Simulation summary

According to DFT (r2SCAN), CdMgRbF6 (C2/m, #12) has a volume per atom of 15.1 Å^3/atom. At the DFT (r2SCAN) level, AlTiIr2 (I4/mmm, #139) shows a volume per atom of 14.2 Å^3/atom. At the DFT (r2SCAN) level, NpPbRbO6 (Imma, #74) shows a volume per atom of 18.5 Å^3/atom. According to DFT (r2SCAN), Ti4ScSe8 (C2, #5) has a volume per atom of 22.2 Å^3/atom. According to DFT (r2SCAN), Ruddlesden-Popper Al2La2SrO7 has a volume per atom of 12.1 Å^3/atom. According to r²SCAN+rVV10, ZrSn2Cl8 (C2/m) has a volume per atom of 27.6 Å^3/atom. At the r²SCAN+rVV10 level, Sc2GeS5 (C2/c, #15) shows a volume per atom of 20.9 Å^3/atom. According to DFT (r2SCAN), GaRhSc2 (P4/mmm, #123) has a volume per atom of 17.6 Å^3/atom. At the HSE06+D3(BJ) level, SnZr2S2Se4 (P3m1, #156) shows a volume per atom of 23.1 Å^3/atom. According to DFT (r2SCAN), LaSrON (P4/mmm, #123) has a volume per atom of 18.0 Å^3/atom.